Computed values

Within AM05, AlVCl6 [R-3] is found to have a net magnetization of 0.25 μB per atom. Fe2Co3Ge [P-3m1] was studied in MS2, where its net magnetization equals 1.77 μB per atom. Within r²SCAN-L, Mn2SSe2 [R-3m] is found to have a net magnetization of 1.55 μB per atom. PdGeF6 [R-3] was studied in r²SCAN, where its net magnetization equals 0.00 μB per atom. Within r²SCAN+rVV10, Mn2SnS6 [C2/m] is found to have a net magnetization of 0.00 μB per atom. Ba3UZrS6 [R-3c] was studied in r²SCAN+rVV10, where its net magnetization equals 0.00 μB per atom. Within HISS, MnPt8 [I4/mmm] (+4.5% shear strain between [100] and [001]) is found to have a net magnetization of 0.88 μB per atom. Rb2NbF6 [P-3m1] was studied in r²SCAN, where its net magnetization equals 0.00 μB per atom. TiAu6Zn [P4/mmm] was studied in MGGAC, where its net magnetization equals 0.21 μB per atom. YFe2Co9 [P4/mbm] was studied in r²SCAN, where its net magnetization equals 1.75 μB per atom. Rb3Ac2PuS6 [C2/m] was studied in r²SCAN+rVV10, where its net magnetization equals 0.00 μB per atom. Within r²SCANh, Ba8Nb15SbO48 [Cm] is found to have a net magnetization of 0.00 μB per atom. Within r²SCAN+rVV10, CoHfS3 [R-3] is found to have a net magnetization of 0.00 μB per atom. Ir6In2B [Fm-3m] was studied in r²SCAN, where its net magnetization equals 0.00 μB per atom. Within r²SCAN+U, UPu2F8 [C2/m] is found to have a net magnetization of 0.00 μB per atom. Within r²SCAN, V2Co3Ga2 [R-3m] is found to have a net magnetization of 0.24 μB per atom.